Calculated properties

r²SCAN+rVV10 run on NaInTe2 in Ibam finished: volume of the conventional unit cell = 495.2 Å³, number of atoms in the cell = 16